Computed values

Q: What does DFT-HSE06 give for Sr4PdO6 (R-3c)?
A: The electronic permittivity is 4.28, the refractive index is 2.07, the birefringence is 0.052, the reflectance below the gap is 0.121 and the electronic polarisability is 20.3 Å³ per formula unit.

Q: What does DFT-HSE06 give for In(TeO<sub>3</sub>)F (#14)?
A: The electronic permittivity is 3.59, the refractive index is 1.89, the birefringence is 0.195, the reflectance below the gap is 0.095 and the electronic polarisability is 9.48 Å³ per formula unit.